## Mg2NiAg in Fm-3m
PET-OMAD-S (machine-learned potential) results
frequency of the lowest Γ-point optical mode (negative values denote imaginary frequencies): 105.3 1/cm
average linear thermal expansion coefficient at 300 K: 19.15 ppm/°C
Grüneisen γ(300 K): 1.855
isobaric heat capacity at 300 K: 95.96 J/(mol K)
entropy at 298.15 K: 134.44 J/(mol K)

## ScNiZn in Cmcm
r2SCAN meta-GGA results
distance to the convex hull: 0.0 meV/atom
cohesive energy Ec: 3.86 eV atom⁻¹
density of states at the Fermi level: 0.57 per eV per atom
bare Sommerfeld coefficient: 4.05 mJ/(mol K²)
crystallographic density Dx: 6.13 g/cm³

## Pd4AuAl in Cmmm
r2SCAN meta-GGA results
distance to the convex hull: 53 meV/atom
cohesive energy Ec: 4.32 eV atom⁻¹
density of states at the Fermi level: 0.35 per eV per atom
bare Sommerfeld coefficient: 4.86 mJ/(mol K²)
crystallographic density Dx: 11.92 g/cm³
formation energy with SOC: -0.424 eV atom⁻¹

## SrCaSb in I4/mmm
r2SCAN+rVV10 results
heat capacity at constant volume (50 K): 34.8 J/(mol K)
heat capacity at constant volume (100 K): 58.8 J/(mol K)
heat capacity at constant volume (200 K): 70.2 J/(mol K)
heat capacity at constant volume (298 K): 72.6 J/(mol K)
heat capacity at constant volume (600 K): 74.4 J/(mol K)
heat capacity at constant volume (1000 K): 74.7 J/(mol K)

## NbPt2Ni in C2/m
PBEsol+DMFT results
electronic specific-heat coefficient γ: 17.864 mJ/(mol K²)

## Al2Co3Ta in P4/mmm
PBEsol+DMFT results
electronic specific-heat coefficient γ: 8.604 mJ/(mol K²)

## FeSi-type MnSi
r2SCAN, quasi-harmonic to first order, at constant pressure, with the electrons' part, if any results
CP (r²SCAN, T = 300 K): 44.2 J/(mol K)
experiment: heat capacity 45.9 J/(mol K) (B20, 298.15 K)

## FeMnO4 in P2/c
r2SCAN+U results
distance to the convex hull: 125 meV/atom
density of states at the Fermi level: 0.23 per eV per atom
bare Sommerfeld coefficient: 3.18 mJ/(mol K²)
crystallographic density Dx: 5.08 g/cm³

## PtAu2Sn4 in C2/m
r2SCAN meta-GGA results
distance to the convex hull: 7 meV/atom
cohesive energy Ec: 3.91 eV atom⁻¹
density of states at the Fermi level: 0.33 per eV per atom
bare Sommerfeld coefficient: 5.53 mJ/(mol K²)
crystallographic density Dx: 10.92 g/cm³
formation energy with SOC: -0.259 eV atom⁻¹

## CrS4V in P-6m2
r2SCAN+rVV10 results
heat capacity at constant volume (50 K): 14.4 J/(mol K)
heat capacity at constant volume (100 K): 52.2 J/(mol K)
heat capacity at constant volume (200 K): 106.8 J/(mol K)
heat capacity at constant volume (298 K): 127.2 J/(mol K)
heat capacity at constant volume (600 K): 143.4 J/(mol K)
heat capacity at constant volume (1000 K): 147.6 J/(mol K)

## CeH8Pu2 in Immm
r2SCAN meta-GGA results
distance to the convex hull: 2 meV/atom
cohesive energy Ec: 3.27 eV atom⁻¹
density of states at the Fermi level: 0.26 per eV per atom
bare Sommerfeld coefficient: 6.8 mJ/(mol K²)
crystallographic density Dx: 9.02 g/cm³
formation energy with SOC: -0.596 eV atom⁻¹

## Zr2NbB6 in R-3m
PBEsol+DMFT results
electronic specific-heat coefficient γ: 4.509 mJ/(mol K²)

## a-GeTeSe (atomic ratio Ge:Te:Se = 14:73:13)
r2SCAN+rVV10 results
remark: a learned potential made the glass
phonon contribution to the entropy at 300 K: 5.85 k_B per atom
zero point energy EZP: 19.4 meV/atom

## half-Heusler ErNiSb
r2SCAN meta-GGA results
heat capacity at constant volume (50 K): 24.6 J/(mol K)
heat capacity at constant volume (100 K): 53.1 J/(mol K)
heat capacity at constant volume (200 K): 68.4 J/(mol K)
heat capacity at constant volume (298 K): 71.7 J/(mol K)
heat capacity at constant volume (600 K): 74.1 J/(mol K)
heat capacity at constant volume (1000 K): 74.7 J/(mol K)

## Sc4GeCl6 in Pbam
r2SCAN+rVV10 results
distance to the convex hull: 2 meV/atom
cohesive energy Ec: 4.69 eV atom⁻¹
density of states at the Fermi level: 0.37 per eV per atom
bare Sommerfeld coefficient: 9.6 mJ/(mol K²)
crystallographic density Dx: 2.75 g/cm³

## GeLaRh6Sb3 in P-6m2
r2SCAN meta-GGA results
distance to the convex hull: 13 meV/atom
cohesive energy Ec: 5.05 eV atom⁻¹
density of states at the Fermi level: 0.55 per eV per atom
bare Sommerfeld coefficient: 14.3 mJ/(mol K²)
crystallographic density Dx: 10.17 g/cm³
formation energy with SOC: -0.674 eV atom⁻¹